Calculated properties

At the PBEsol level, Rb4Sb2Zn (space group R-3m) shows a cell volume V (hexagonal axes) of 967.1 Å³ and a number of formula units Z of 3. According to PBEsol, InTi4 (space group Immm) has a cell volume V of 175.4 Å³ and a number of formula units Z of 2. According to r2SCAN, Ag2Ga2GeO6 (space group C2/m) has a cell volume V of 278.1 Å³, a number of atoms in the cell of 22 and a volume per atom of 12.64 Å³. At the r2SCAN level, BaBiIO2 (space group I4mm) shows a cell volume V of 247.6 Å³ and a number of formula units Z of 2. According to SevenNet-l3i5+D3(BJ) (machine-learned potential), yttrium orthoaluminate (space group R32) has a cell volume V (hexagonal axes, 30 atoms) of 343.4 Å³ and a volume per atom of 11.45 Å³. At the r2SCAN level, IrRhVW (space group I-4m2) shows a cell volume V (Z = 2) of 113.2 Å³. According to SevenNet-l3i5 (machine-learned potential), ordered In0.6Ga0.4P (space group Cm) has a cell volume V of 483.7 Å³, a number of atoms in the cell of 20 and a volume per atom of 24.18 Å³. According to r2SCAN+U+rVV10, Mn2O4Sr (space group P2/c) has a cell volume V (Z = 2) of 185.1 Å³.